{"formula": "cubic rubidium auride", "sg": "Fm-3m, #225", "xc": "DFT-r2SCAN", "magnetic moment per formula unit [μB]": 0.00}
{"formula": "cubic Tc3ScC", "sg": "Pm-3m, #221", "xc": "r2SCAN+rVV10", "net magnetic moment [μB/formula unit]": 2.32}
{"formula": "hexagonal Al3PdZr3Ge2", "sg": "P-62m, #189", "xc": "DFT-r2SCAN", "net magnetic moment [μB per formula unit]": 0.67}
{"formula": "hexagonal TaBaSe3", "sg": "P6_3/mmc, #194", "xc": "DFT-PBE", "total spin moment per formula unit [μB]": 0.00}
{"formula": "orthorhombic V3TiO8", "sg": "Pmmm, #47", "xc": "DFT-PBEsol", "remark": "another spin order may be lower", "total magnetic moment per formula unit [μB]": 2.99}
{"formula": "tetragonal VCu2LiO4", "sg": "I-42m, #121", "xc": "DFT-r2SCAN", "net magnetic moment per formula unit [μB]": 0.00}
{"formula": "RuCo2Ni", "sg": "P-6m2", "xc": "DFT-PBEsol", "remark": "another spin order may be lower", "net magnetic moment [μB/formula unit]": 3.22}
{"formula": "trigonal In36MnTe18Se17", "sg": "P3m1, #156", "xc": "r2SCAN+rVV10", "net moment [μB per formula unit]": 0.00}
{"formula": "monoclinic CuMnAu4", "sg": "P2/m, #10", "xc": "PBEsol+SOC", "remark": "another spin order may be lower", "total spin moment [μB per formula unit]": 4.21}
{"formula": "CSb3", "sg": "P-3m1", "xc": "r2SCAN+rVV10", "total spin moment per formula unit [μB]": 0.00}
{"formula": "cubic MnNiTe", "sg": "F-43m, #216", "xc": "DFT-r2SCAN", "remark": "the magnetic order is undecided", "total magnetic moment per formula unit [μB]": 5.00}
{"formula": "rhombohedral OsRbF6", "sg": "R-3m, #166", "xc": "LAK", "remark": "other calculations of this phase find no net moment", "net magnetic moment [μB per formula unit]": 3.00}
{"formula": "cubic neptunium monotelluride", "sg": "Fm-3m, #225", "xc": "DFT-HSE06", "remark": "other calculations of this phase find no net moment", "total spin moment [μB/formula unit]": 4.51}
{"formula": "tetragonal Ni6Th2CsSi6", "sg": "I4/mmm, #139", "xc": "DFT-r2SCAN", "total magnetic moment [μB/formula unit]": 0.00}
{"formula": "D022 Ga3Nb", "xc": "DFT-r2SCAN", "net moment [μB/formula unit]": 0.00}
{"formula": "monoclinic BiSbTe4", "sg": "P2/m, #10", "xc": "r2SCAN+rVV10", "total magnetic moment [μB/formula unit]": 0.00}
{"formula": "monoclinic Rh7Ru3", "sg": "C2/m, #12", "xc": "DFT-r2SCAN", "total spin moment per formula unit [μB]": 0.00}
{"formula": "monoclinic CrTi3N4", "sg": "C2/m, #12", "xc": "optB88-vdW", "remark": "another spin order may be lower", "magnetic moment [μB/formula unit]": 1.12}
{"formula": "trigonal AlGa2Se2S2", "sg": "P-3m1, #164", "xc": "r2SCAN+rVV10", "magnetic moment [μB per formula unit]": 0.00}
{"formula": "orthorhombic Ni4Co2FeMn", "sg": "Pmm2, #25", "xc": "DFT-r2SCAN", "remark": "another spin order may be lower", "magnetic moment [μB per formula unit]": 12.33}
{"formula": "orthorhombic Ni6Au3Pd2Mn", "sg": "Pmm2, #25", "xc": "DFT-PBEsol", "remark": "doubtful; another spin order may be lower", "magnetic moment [μB/formula unit]": 6.99}
{"formula": "tetragonal Co4Mn3Si", "sg": "I4/mmm, #139", "xc": "DFT (LDA)", "total spin moment [μB/formula unit]": 12.74}
{"formula": "monoclinic CaLiCl3", "sg": "C2/m, #12", "xc": "DFT-r2SCAN", "total magnetic moment [μB/formula unit]": 0.00}
{"formula": "tetragonal Ni6PdMn", "sg": "P4/mmm, #123", "xc": "revPBE", "remark": "another spin order may be lower", "net magnetic moment [μB/formula unit]": 7.45}